crystal & symmetry & case & theory & result \\
\hline
Ba4PbTeBr2 & P2/m & - & r2SCAN+rVV10 & nearest neighbours (Ba–Pb) 3.37 Å; nearest neighbours (Ba–Br) 3.45 Å; nearest neighbours (Ba–Te) 3.47 Å \\
ZnGaON & Pca2_1 & N_O center, host decomposition products as atomic reservoirs & r2SCAN with HSE06 band edges & formation energy with Fermi level at valence band top (charge +1) 2.16 eV; formation energy with Fermi level at valence band top (charge 0) 2.05 eV; formation energy with Fermi level at valence band top (charge -1) 3.11 eV \\